{"formula": "K1 La1 O6 Ti2", "sg": "I-42m", "xc": "r2SCAN meta-GGA", "cell volume V (Z = 2) [Å³]": 238.1, "volume per atom [Å³]": 11.91}